With r²SCAN shifted to the HSE06 gap, we obtain for EuBe3O4 in P-62c a static refractive index n(0) of 1.86, an electronic dielectric constant of 3.47, an index of refraction at 589 nm of 1.96, a Δn(λ → ∞) of 0.035, a birefringence at 589 nm of 0.081 and an optical absorption edge at 1 μm⁻¹ (direct transitions only) of 2.83 eV.

Calculations on Mn15O28 in P-1 with r²SCAN+U yield a magnetic moment per atom of 1.1 Bohr magnetons per atom.

Calculations on Y2NiP in P2_1/m with r²SCAN yield a principal component of the electric field gradient at the nickel site of 4.79 ×10²¹ V/m², a nickel electric field gradient (EFG) asymmetry parameter of 0.07, a Ni quadrupolar coupling constant CQ (absolute value) of 18.7 MHz, a maximum nickel nuclear quadrupole resonance (NQR) frequency of 9.38 MHz, a principal component of the electric field gradient at the phosphorus site of 0.72 ×10²¹ V/m² and a phosphorus electric field gradient (EFG) asymmetry parameter of 0.67.

With r²SCAN, we obtain for Ba7Al13 in P-3m1 a bare conduction-electron plasma energy Ep of 2.99 eV, a lowest bare plasma energy over all polarisations of 1.44 eV, a lowest-energy plasmon of 10.82 eV, a solar-weighted absorptance of an optically thick sample of 41 %, a visible light transmission (VLT) through a 10 nm film of 21 % and a width of the hyperbolic region of 0.00 eV.

Calculations on BaCl2·H2O in Pnma with r²SCAN yield a ∂Eg/∂p of 117 meV/GPa, a calculated slope of Eg versus the natural logarithm of volume of -3.58 eV, a calculated dE_g^dir/d ln V of -3.58 eV and a bulk modulus (K) of 30.4 GPa.

Calculations on YMn2GeC in Cmcm with r²SCAN+DMFT at 600 K with a fixed double counting, paramagnetic yield a paramagnetic DMFT band gap of 0.0 eV, a maximum DMFT instantaneous local moment √⟨m_z²⟩ of 2.34 μB and a largest persistent on-site moment along one axis in the paramagnetic DMFT solution of 1.32 μB.

Calculations on Mg2ZnTe3 in Cc with r²SCAN, at 300 K with vibrations yield a mean atomic volume at T = 300 K (r²SCAN, lattice vibrations included) of 32.25 Å³ per atom.

With r²SCAN+rVV10, we obtain for TiN(100) (Fm-3m) on MgBr2(0001) (P-3m1) (remark: this method failed a lab check: work of separation) a work of interfacial separation of 0.308 J m-2.

With r²SCAN, we obtain for Y2PtGe3 in Fmmm an Y 4d partial density of states at the Fermi level per eV per Y atom of 0.81, a Pt 5d partial density of states at the Fermi level per eV per Pt atom of 0.25, a Ge 4s partial density of states at the Fermi level per eV per Ge atom of 0.020 and a Ge 4p partial density of states at the Fermi level per eV per Ge atom of 0.16.

Calculations on KPtH2Cl8 in P-1 with r²SCAN+rVV10 shifted to the HSE06 gap yield a static refractive index n(0) of 2.09, an electronic dielectric constant of 4.38, a Δn(λ → ∞) of 0.339, a birefringence at 589 nm of 0.722 and an optical absorption edge at 1 μm⁻¹ (direct transitions only) of 1.62 eV.

Calculations on In13C2 in R-3m with PET-OMat-S (machine-learned potential) yield an elastic constant C44 of 16.59 GPa, a Poisson's ratio (Voigt–Reuss–Hill average) of 0.289, a longitudinal acoustic velocity (polycrystalline average) of 3.263 km/s, a polycrystalline transverse sound velocity of 1.777 km/s and an elastic Debye temperature θD of 190.2 K.

With r²SCAN, we obtain for LaPd2SnSb in P4/nmm a wavelength at the reflectance minimum of 460 nm and a R_min at the reflectivity dip of 37 %.

With vdW-DF2, we obtain for Ti substituting for Cr in PdCr2Te4 in I41/amd (1 in 8) (remark: doubtful: it includes the strain energy of another functional's geometry) a ΔE_sub of -1.2 eV.

With r²SCAN, we obtain for monoclinic ZnSiO3 pyroxene a temperature coefficient of the valence band edge at 300 K (fixed lattice) of 0.50 meV/K, a shift of the valence band top due to zero-point vibrations in a fixed cell of 371 meV and a VBM renormalization at 300 K without thermal expansion of 456 meV.

Calculations on NaGaGe2O6 pyroxene (temperature: 600 K) with r²SCAN yield a frequency at 50% cumulative lattice thermal conductivity of 66 cm-1 and a frequency at 90% cumulative lattice thermal conductivity of 287 cm-1.

With r²SCAN, we obtain for Y3Si4 in Cmcm (remark: has imaginary modes; without LO-TO splitting) a top zone-centre optical mode of 363 cm-1.